trigonal SnSi$_{3}$Ge$_{4}$ (#156), at 1.5 GPa; optB88-vdW; volume per atom: 24 Å3/atom
trigonal InGa$_{3}$N$_{3}$As (#156), in the unit cell of InAl$_{3}$N$_{3}$As; r²SCAN; lowest q = 0 optical phonon frequency ν$_{opt}$ (minus sign if imaginary): 55.63 cm-1
tetragonal W$_{2}$Ru$_{5}$GaB$_{2}$ (#127); r²SCAN; zz component of the B electric-field-gradient tensor in its principal axis system: 0.29 ×10²¹ V/m²; η$_{Q}$(B): 0.86; absolute value of eQV_zz/h at the boron nucleus: 0.287 MHz; max. NQR freq. (B): 0.160 MHz
orthorhombic ScAuCu (#63), in the unit cell of ScNiCu; r²SCAN; electronic DOS in a window of about ±0.2 eV centered on the Fermi energy: 0.459 states/eV per atom; Drude plasma energy ħω_p averaged over directions: 5.108 eV; mean ρ$_{0}$ × λ over crystal directions: 11.95 10⁻¹⁶ Ω m²
chalcopyrite zinc germanium arsenide, +1.2% isotropic strain within the (110) plane; r²SCAN; E$_{strained}$ − E$_{unstrained}$: 3.028 meV/atom; mean in-plane stress σ$_{∥}$ (positive = tensile): 1.768 GPa
tetragonal Ba$_{3}$Sc$_{2}$S$_{6}$ (#139), electrons in the conduction band; HSE06+SOC; Seebeck coefficient (1e+18 cm⁻³ doping, 600 K): -577 μV K⁻¹; Seebeck coefficient (1e+19 cm⁻³ doping, 600 K): -379 μV K⁻¹; Seebeck coefficient (1e+20 cm⁻³ doping, 600 K): -182 μV K⁻¹; Seebeck coefficient (1e+21 cm⁻³ doping, 600 K): -43 μV K⁻¹
tetragonal BaNi$_{2}$AsP (#107); r²SCAN; Bader partial charge averaged over Ba sites: 1.31 e; Bader partial charge averaged over Ni sites: 0.09 e; Bader partial charge averaged over As sites: -0.69 e; Bader partial charge averaged over P sites: -0.79 e
Y4Al4O11 (Pm); r2SCAN shifted to the HSE06 gap; refractive index n along [010] at λ = 589 nm: 2.12; n at 589 nm along the indicatrix axis 40° from the crystallographic c axis: 2.19; refractive index at 589 nm in a direction 40° from the a axis: 2.31
monoclinic Sn$_{2}$I$_{3}$Cl (#12); r2SCAN+rVV10; Sn 5s orbital occupancy per atom: 2.0; occupied Sn 5s band center relative to the valence band maximum: -5.15 eV; Sn 5p orbital occupancy per atom: 1.6; I 5p orbital occupancy per atom: 5.2; occupied I 5p band center relative to the valence band maximum: -1.81 eV; Cl 3p orbital occupancy per atom: 5.5
rock-salt radium oxide; r²SCAN; elastic constant C$_{11}$: 116 GPa; elastic constant C$_{12}$: 43.2 GPa; elastic constant C$_{44}$: 29.7 GPa
orthorhombic SrPdSn$_{2}$ (#63); r²SCAN; ε$_{1}$ at 633 nm: -1.9; ε$_{2}$ at 633 nm: 12
hexagonal Sr$_{4}$Nb$_{2}$O$_{9}$ (#176), hole transport; r2SCAN+SOC (remark: The holes are so heavy that they may hop rather than move in bands, which the calculation assumes); Seebeck coefficient (1e+18 cm⁻³ doping, 300 K): 754 μV K⁻¹; Seebeck coefficient (1e+19 cm⁻³ doping, 300 K): 556 μV K⁻¹; Seebeck coefficient (1e+20 cm⁻³ doping, 300 K): 358 μV K⁻¹; Seebeck coefficient (1e+21 cm⁻³ doping, 300 K): 160 μV K⁻¹
CaF$_{2}$ (111) covered by ScAl$_{3}$ (111); r2SCAN+rVV10; shortest interatomic distance across the interface: 2.11 Å; interfacial dipole energy: 1.36 eV
tetragonal Pd$_{4}$Cu$_{3}$Bi (#123); r²SCAN; spectral reflectance R(λ) at 450 nm: 55 %; spectral reflectance R(λ) at 550 nm: 60 %; spectral reflectance R(λ) at 633 nm: 62 %; spectral reflectance R(λ) at 650 nm: 63 %
orthorhombic ZnInAlO$_{4}$ (#63), tin-for-indium substitution; r2SCAN with HSE06 band edges; (+/0) charge transition level above the VBM: 3.30 eV; (+/0) charge transition level below the CBM: 0.03 eV
tetragonal Pd$_{2}$Ni$_{2}$Al (#139); r²SCAN; heat of formation: -0.4 eV/atom